Computed values

At the r²SCAN level, RuZnGe4 (space group I4/mcm) shows a colour CIELAB (L*) of 80, a colour CIELAB (a*) of 1, a colour CIELAB (b*) of -1 and a colour CIELAB (C*) of 1.
According to r²SCAN, ordered Ag3Ga0.5Al0.5 (space group P4/mmm, No. 123) has a colour CIELAB (L*) of 93, a colour CIELAB (a*) of -3, a colour CIELAB (b*) of 10 and a colour CIELAB (C*) of 10.
At the r²SCAN level, Zr7Co2Au2 (space group Imm2, No. 44) shows a colour CIELAB (L*) of 78, a colour CIELAB (a*) of 0.00, a colour CIELAB (b*) of 2 and a colour CIELAB (C*) of 3.
According to r²SCAN, Sr2AgSn2 (space group C2/m, No. 12) has a colour CIELAB (L*) of 74, a colour CIELAB (a*) of 0.00, a colour CIELAB (b*) of -3 and a colour CIELAB (C*) of 3.
According to r²SCAN, La2Pt6AlGe (space group C2/m, No. 12) has a colour CIELAB (L*) of 80, a colour CIELAB (a*) of 0.00, a colour CIELAB (b*) of 3 and a colour CIELAB (C*) of 3.
According to r²SCAN, SrPd2Al2 (space group I4/mmm, No. 139) has a colour CIELAB (L*) of 91, a colour CIELAB (a*) of -3, a colour CIELAB (b*) of 14 and a colour CIELAB (C*) of 14.
According to r²SCAN, Cu2InSn2 (space group C2/c, No. 15) has a colour CIELAB (L*) of 92, a colour CIELAB (a*) of -1, a colour CIELAB (b*) of 1 and a colour CIELAB (C*) of 1.
At the r²SCAN level, BaAgGa2Ge (space group Imm2, No. 44) shows a colour CIELAB (L*) of 80, a colour CIELAB (a*) of -2, a colour CIELAB (b*) of 2 and a colour CIELAB (C*) of 3.
At the r²SCAN level, Mn2Co6C (space group Fm-3m, No. 225) shows a colour CIELAB (L*) of 77, a colour CIELAB (a*) of 2, a colour CIELAB (b*) of -6 and a colour CIELAB (C*) of 7.
At the r²SCAN level, La3WC3 (space group Cmcm, No. 63) shows a colour CIELAB (L*) of 70, a colour CIELAB (a*) of 1, a colour CIELAB (b*) of 3 and a colour CIELAB (C*) of 3.
At the r²SCAN level, NiRhPtSn (space group F-43m) shows a colour CIELAB (L*) of 76, a colour CIELAB (a*) of -5, a colour CIELAB (b*) of 3 and a colour CIELAB (C*) of 6.
According to r²SCAN, Ni9PtGe2 (space group P4/mmm, No. 123) has a colour CIELAB (L*) of 85, a colour CIELAB (a*) of 0.00, a colour CIELAB (b*) of 4 and a colour CIELAB (C*) of 4.
According to r²SCAN, Hf3NbC4 (space group Cmmm, No. 65) has a colour CIELAB (L*) of 69, a colour CIELAB (a*) of -3, a colour CIELAB (b*) of -1 and a colour CIELAB (C*) of 3.
According to r²SCAN, MgSn3 (space group P63/mmc, No. 194) has a colour CIELAB (L*) of 95, a colour CIELAB (a*) of -1, a colour CIELAB (b*) of 1 and a colour CIELAB (C*) of 1.
At the r²SCAN level, Ta2RhAu (space group P4mm, No. 99) shows a colour CIELAB (L*) of 78, a colour CIELAB (a*) of -1, a colour CIELAB (b*) of -2 and a colour CIELAB (C*) of 2.
According to r²SCAN, Y2MgIn (space group Fm-3m) has a colour CIELAB (L*) of 79, a colour CIELAB (a*) of 2, a colour CIELAB (b*) of 0.00 and a colour CIELAB (C*) of 2.
According to r²SCAN, LaPt2In7 (space group I4/mmm, No. 139) has a colour CIELAB (L*) of 82, a colour CIELAB (a*) of 3, a colour CIELAB (b*) of 4 and a colour CIELAB (C*) of 5.
At the r²SCAN level, ZrNi4Zn8 (space group I4/mmm, No. 139) shows a colour CIELAB (L*) of 79, a colour CIELAB (a*) of 2, a colour CIELAB (b*) of 2 and a colour CIELAB (C*) of 2.